Computed values

Mo3Si5C8 in P3m1 / DFT-r2SCAN / volume of the conventional unit cell 180.9 Å³ / number of atoms in the cell 16 / volume per atom 11.31 Å³